Computed values

Calculations on Ba3Nb2CrO9 in P-3m1 with PBE+U yield a net moment of 2.00 μB/formula unit.
With r²SCAN, we obtain for cubic Sc-Cu-Be compound ScCuBe<sub>4</sub> in F-43m a net moment of 0.00 μB/formula unit.
Calculations on cubic Y<sub>4</sub>AlS<sub>3</sub> (yttrium aluminum sulfide) in Pm-3m with r²SCAN yield a net moment of 0.00 μB/formula unit.
With r²SCAN, we obtain for tetragonal Ru-Ir-Co compound RuIrCo<sub>3</sub> in I4mm (remark: another spin order may be lower) a net moment of 6.01 μB/formula unit.
Calculations on monoclinic nickel pyrovanadate in P2<sub>1</sub>/c with r2SCAN+U yield a net moment of 0.00 μB/formula unit.
With r2SCAN+rVV10, we obtain for Bi2InO2F5 in Cm a net moment of 0.00 μB/formula unit.
With GGA-PBEsol, we obtain for MnPtAlSn in F-43m (remark: another spin order may be lower) a net moment of 3.81 μB/formula unit.
Calculations on triclinic RuGe<sub>4</sub>P<sub>4</sub> in P1 with r²SCAN yield a net moment of 0.00 μB/formula unit.
Calculations on triclinic (C<sub>4</sub>H<sub>6</sub>O<sub>2</sub>)(Br<sub>2</sub>) in P-1 with r2SCAN+D4 yield a net moment of 0.00 μB/formula unit.
Calculations on CaNiIn4 in Cmcm with r2SCAN+rVV10 yield a net moment of 0.00 μB/formula unit.
With r²SCAN, we obtain for orthorhombic Tl<sub>2</sub>CoF<sub>5</sub> (thallium cobalt fluoride) in Cmcm a net moment of 0.00 μB/formula unit.
With r2SCAN+U, we obtain for CaFeO2 in P-421m a net moment of 0.00 μB/formula unit.
Calculations on monoclinic Ba<sub>2</sub>CaFeSe<sub>6</sub> (barium calcium iron selenide) in C2/m with GGA-PBEsol (remark: another spin order may be lower) yield a net moment of 3.83 μB/formula unit.
With GGA-PBEsol, we obtain for Ba2NbRuO6 in Fm-3m a net moment of 0.80 μB/formula unit.
With r2SCAN+rVV10, we obtain for Sc₃RuCl₄ in I4/m, No. 87 (remark: the magnetic order is undecided) a net moment of 0.00 μB/formula unit.
Calculations on rhombohedral Ti-Mo-Co compound Ti<sub>3</sub>MoCo<sub>4</sub> in R-3m with BEEF-vdW (remark: another spin order may be lower) yield a net moment of 5.28 μB/formula unit.